When LiZr2TcIn2 (space group P4/mmm, No. 123) is calculated with DFT-PBEsol, the ω_log is 12.1 meV, the intrinsic London penetration depth is 77 nm, the clean-limit coherence length is 48 nm, the relative spread of the superconducting gap Δ_k across the Fermi surface is 52 %, the λ_ep⟨(ħω)²⟩ is 213 meV² and the thermodynamic critical magnetic field at 0 K is 68 mT. We ran DFT-r2SCAN on LiAl3 (space group P63/mmc) and found that its ω_log is 25.3 meV, its r2SCAN London penetration depth λ_L in the clean limit is 30 nm, its r2SCAN superconducting coherence length in the clean limit is 792 nm, its superconducting gap variation over the Fermi surface (r2SCAN) is 25 % and its electron–phonon coupling constant times mean square phonon energy in r2SCAN is 390 meV². We ran DFT-PBEsol on Mg2Ir3Ge (space group P63/mmc, No. 194) and found that its ω_log is 7.6 meV, its intrinsic London penetration depth is 84 nm, its clean-limit coherence length is 15 nm, its relative spread of the superconducting gap Δ_k across the Fermi surface is 64 % and its λ_ep⟨(ħω)²⟩ is 170 meV². We ran DFT-PBEsol on HfTiMo (space group Imma, No. 74) and found that its ω_log is 14.6 meV, its intrinsic London penetration depth is 69 nm, its clean-limit coherence length is 48 nm, its relative spread of the superconducting gap Δ_k across the Fermi surface is 51 %, its λ_ep⟨(ħω)²⟩ is 229 meV² and its pair-breaking current density in the absence of defects is 43 MA/cm². When TaH2 (space group Fm-3m) is calculated with DFT-PBEsol, the ω_log is 15.1 meV, the intrinsic London penetration depth is 40 nm, the clean-limit coherence length is 102 nm, the relative spread of the superconducting gap Δ_k across the Fermi surface is 33 % and the λ_ep⟨(ħω)²⟩ is 1449 meV². When ZrTi2O (space group Cmmm, No. 65) is calculated with DFT-PBEsol, the ω_log is 25.4 meV, the intrinsic London penetration depth is 62 nm, the clean-limit coherence length is 3111 nm and the λ_ep⟨(ħω)²⟩ is 301 meV². When PdH (space group P63mc, No. 186) is calculated with DFT-PBEsol, the ω_log is 29.1 meV, the intrinsic London penetration depth is 38 nm, the clean-limit coherence length is 157 nm, the relative spread of the superconducting gap Δ_k across the Fermi surface is 76 % and the λ_ep⟨(ħω)²⟩ is 1501 meV². We ran DFT-PBEsol on Ti3Re3BeSi2 (space group P-62m) and found that its ω_log is 22.0 meV, its intrinsic London penetration depth is 77 nm, its clean-limit coherence length is 236 nm, its relative spread of the superconducting gap Δ_k across the Fermi surface is 82 % and its λ_ep⟨(ħω)²⟩ is 344 meV².